formula & space group & case & theory & remark & result \\
\hline
orthorhombic La$_{4}$PtSe$_{3}$ & Cmmm, orthorhombic & - & PET-OMAD-S (machine-learned potential) & - & frequency of the lowest Γ-point optical mode (negative values denote imaginary frequencies) 37.92 cm-1 \\
tetragonal Ba$_{2}$FeO$_{3}$F & P4/nmm, tetragonal & evaluated at temperature T = 300 K & r2SCAN+U & - & phonon frequency below which 50% of the heat is carried for a grain size of 100 nm 71 cm-1; phonon frequency below which 90% of the heat is carried for a grain size of 100 nm 323 cm-1 \\
CaTlO6I & P312 & - & MACE-MPA-0 (machine-learned potential) & - & Hill shear modulus 29.87 GPa; modulus of elasticity (Hill average) 78.93 GPa; elastic constant C$_{11}$ 163.9 GPa; elastic constant C$_{12}$ 99.77 GPa; elastic constant C$_{13}$ 37.12 GPa; elastic constant C$_{33}$ 74.18 GPa \\
rhombohedral RhSiTe$_{3}$ & R-3, rhombohedral & evaluated at temperature T = 600 K & r2SCAN+rVV10 & - & phonon frequency at which cumulative κ$_{lat}$ reaches 50% of the total 41 cm-1; phonon frequency at which cumulative κ$_{lat}$ reaches 90% of the total 79 cm-1 \\
orthorhombic K$_{2}$Ni$_{3}$S$_{4}$ (001) surface & Fddd, orthorhombic & K-terminated, with 2 S beneath & r2SCAN & - & specific surface energy 0.10 J/m² \\
m-zirconium(IV) oxide & - & pair made of an yttrium dopant on a zirconium site and a carbon dopant on an oxygen site & PBE0 & - & transition level ε(3+/2+) measured from the VBM 3.41 eV; transition level ε(2+/0) measured from the VBM 3.55 eV; transition level ε(0/-) measured from the VBM 3.72 eV; transition level ε(-/3-) measured from the VBM 3.76 eV \\
orthorhombic ZrPt$_{2}$Zn & Pmmn, orthorhombic & - & r2SCAN & - & ρλ along the worst axis 22.4 ×10⁻¹⁶ Ω m² \\
rhombohedral Ag$_{6}$ZnIn & R-3, rhombohedral & - & r2SCAN & - & calculated band-gap energy 0.00 eV \\
monoclinic AsSBr & P2$_{1}$/m, monoclinic & - & rVV10 & - & volume 25.9 Å³/atom \\
orthorhombic Sr$_{3}$Au$_{8}$Sn$_{3}$ & Pnnm, orthorhombic & - & r2SCAN & - & shortest Au–Sn bond length 2.70 Å; shortest Au–Au distance 2.81 Å; shortest Sr–Au bond length 3.23 Å \\
tetragonal BaCaMg$_{2}$Pd & P4/mmm, tetragonal & - & r2SCAN & - & free-carrier plasma energy without interband screening 3.53 eV; minimum Drude plasma frequency over polarization directions 3.47 eV; lowest plasmon energy 9.19 eV; −ε$_{1}$/ε$_{2}$ at 633 nm 0.19; solar absorptance of an opaque sample 47 %; T$_{vis}$ of a 10 nm film 39 % \\
hexagonal Zr$_{2}$Ge (10-10) surface & P-62m, hexagonal & 12.8 Å thick & HSE06 & doubtful: it includes the strain energy of another functional's geometry & specific surface energy 2.04 J/m² \\
tetragonal SrPtN & P4/mmm, tetragonal & - & r2SCAN & - & solar absorptance of an opaque sample 53 %; width of the hyperbolic frequency range 2.58 eV; average interband contribution to Im(ε) in the 800–2500 nm range 3.0 \\
orthorhombic Fe$_{2}$WO$_{6}$ & Pnnm, orthorhombic & - & r2SCAN+U & - & C$_{11}$ 141 GPa; C$_{12}$ 72.0 GPa; C$_{13}$ 116 GPa; C$_{22}$ 301 GPa; C$_{23}$ 119 GPa; C$_{33}$ 312 GPa \\
MgSe2 & Pnnm & at 300 K & r2SCAN & - & lattice thermal conductivity along the a axis within a single 100 nm grain 4.2 W/m·K; κ$_{L}$ ∥ b (within one 100 nm grain) 3.7 W/m·K; κ$_{L}$ ∥ c (within one 100 nm grain) 6.3 W/m·K \\
RhPb2 & I4/mcm & - & r2SCAN & - & E$_{form}$ -0.11 eV per atom \\
tetragonal ZrTiCoPd (110) surface & P4mm, tetragonal & 8.3 Å thick & WC & - & calculated band-gap energy 0.00 eV \\
Y2RuZnC & P4/mmm & -2% biaxial strain in the (100) plane & HSE06 & - & mean density of states in a window of roughly ±0.2 eV centred on E$_{F}$ 0.232 states/eV per atom; strain energy 17.89 meV per atom; average in-plane stress (tensile positive) -7.960 GPa \\
orthorhombic Sr$_{3}$Zn$_{4}$ & Cmcm, orthorhombic & - & r2SCAN & - & absorptive part of the interband relative permittivity at 3 eV 5.8; absorptive part of the interband relative permittivity at 5 eV 2.9 \\
NaCuTiO3 & Pnma & - & r2SCAN & - & V$_{zz}$(Na) -1.92 ×10²¹ V/m²; η of the EFG at Na 0.45; magnitude of the Na quadrupole coupling constant 4.82 MHz; highest pure quadrupole resonance frequency of sodium 2.49 MHz; V$_{zz}$(Cu) -8.12 ×10²¹ V/m²; η of the EFG at Cu 0.07 \\
monoclinic YNaSn$_{2}$S$_{4}$ & P2/m, monoclinic & - & HSE06 & - & volume 23.6 Å³/atom \\
RbAmCl6 & C2/m & - & r2SCAN+rVV10 & - & shortest Am–Cl bond length 2.52 Å; shortest Rb–Cl bond length 3.53 Å \\
hexagonal TbH$_{3}$O$_{3}$ (0001) surface & P6$_{3}$/m, hexagonal & 7.0 Å thick & r2SCAN & - & surface ionization energy 2.91 eV \\
Sr6Pd2Pt & Pnnm & - & r2SCAN & - & bandgap calculated with spin–orbit coupling (SOC) 0.00 eV \\